hexagonal Al₃MnZr₃Si₂ (P-62m) was studied in r2SCAN, where its E_above_hull equals 98 meV per atom, its cohesion energy equals 5.10 eV/atom, its density of states at the Fermi level equals 0.70 per eV per atom, its unenhanced Sommerfeld coefficient γ equals 14.85 mJ/(mol K²) and its D_calc equals 5.11 g/cm^3.
Within r2SCAN, hexagonal Ga₄Ni₆Ca (P-6m2) is found to have an E_above_hull of 57 meV per atom, a cohesion energy of 4.12 eV/atom, a density of states at the Fermi level of 0.46 per eV per atom, an unenhanced Sommerfeld coefficient γ of 12.0 mJ/(mol K²) and a D_calc of 7.45 g/cm^3.
NbWMo4 (C2/m) was studied in r2SCAN, where its E_above_hull equals 4 meV per atom, its cohesion energy equals 6.22 eV/atom, its density of states at the Fermi level equals 0.48 per eV per atom, its unenhanced Sommerfeld coefficient γ equals 6.78 mJ/(mol K²), its D_calc equals 11.41 g/cm^3 and its formation energy per atom including spin-orbit coupling equals -0.064 eV/atom.
tetragonal Pt₉VMg₂ (P4/mmm) was studied in r2SCAN, where its E_above_hull equals 0.0 meV per atom, its cohesion energy equals 5.55 eV/atom, its density of states at the Fermi level equals 0.84 per eV per atom, its unenhanced Sommerfeld coefficient γ equals 23.9 mJ/(mol K²), its D_calc equals 17.15 g/cm^3 and its formation energy per atom including spin-orbit coupling equals -0.594 eV/atom.
orthorhombic AuTa₅ (Cmmm) was studied in r2SCAN, where its E_above_hull equals 59 meV per atom, its cohesion energy equals 7.23 eV/atom, its density of states at the Fermi level equals 0.82 per eV per atom, its unenhanced Sommerfeld coefficient γ equals 11.58 mJ/(mol K²), its D_calc equals 17.2 g/cm^3 and its formation energy per atom including spin-orbit coupling equals -0.042 eV/atom.
orthorhombic Ga₂Ag₃Ca (Cmmm) was studied in r2SCAN, where its E_above_hull equals 47 meV per atom, its cohesion energy equals 2.98 eV/atom, its density of states at the Fermi level equals 0.33 per eV per atom, its unenhanced Sommerfeld coefficient γ equals 4.74 mJ/(mol K²) and its D_calc equals 7.15 g/cm^3.
Within r2SCAN, cubic Ir₂MnMg₃ (Fd-3m) is found to have an E_above_hull of 0.0 meV per atom, a cohesion energy of 4.21 eV/atom, a density of states at the Fermi level of 0.25 per eV per atom, an unenhanced Sommerfeld coefficient γ of 3.54 mJ/(mol K²), a D_calc of 8.37 g/cm^3 and a formation energy per atom including spin-orbit coupling of -0.428 eV/atom.
monoclinic InPt₂SrSb (P2₁/m) was studied in r2SCAN, where its E_above_hull equals 35 meV per atom, its cohesion energy equals 4.49 eV/atom, its density of states at the Fermi level equals 0.50 per eV per atom, its unenhanced Sommerfeld coefficient γ equals 5.90 mJ/(mol K²), its D_calc equals 10.23 g/cm^3 and its formation energy per atom including spin-orbit coupling equals -0.839 eV/atom.
Within r2SCAN, orthorhombic Pd₅IrV₂ (Amm2) is found to have an E_above_hull of 56 meV per atom, a cohesion energy of 4.89 eV/atom, a density of states at the Fermi level of 0.72 per eV per atom, an unenhanced Sommerfeld coefficient γ of 13.68 mJ/(mol K²), a D_calc of 11.96 g/cm^3 and a formation energy per atom including spin-orbit coupling of -0.267 eV/atom.
cubic Cu₄MnSc (F-43m) was studied in r2SCAN, where its E_above_hull equals 19 meV per atom, its cohesion energy equals 3.98 eV/atom, its density of states at the Fermi level equals 0.57 per eV per atom, its unenhanced Sommerfeld coefficient γ equals 8.04 mJ/(mol K²) and its D_calc equals 7.09 g/cm^3.
Within r2SCAN, cubic RuCoTaMg (F-43m) is found to have an E_above_hull of 38 meV per atom, a cohesion energy of 5.41 eV/atom, a density of states at the Fermi level of 0.18 per eV per atom, an unenhanced Sommerfeld coefficient γ of 1.68 mJ/(mol K²), a D_calc of 10.6 g/cm^3 and a formation energy per atom including spin-orbit coupling of -0.241 eV/atom.
orthorhombic RuMgSc (Cmcm) was studied in r2SCAN, where its E_above_hull equals 36 meV per atom, its cohesion energy equals 4.35 eV/atom, its density of states at the Fermi level equals 0.45 per eV per atom, its unenhanced Sommerfeld coefficient γ equals 3.15 mJ/(mol K²) and its D_calc equals 5.34 g/cm^3.